DFT results

formula, symmetry, theory, unit cell volume [Å³], number of formula units Z, volume per atom [Å³]
trigonal NiCoS2, P-3m1, PBEsol, 49.44, 1, 12.36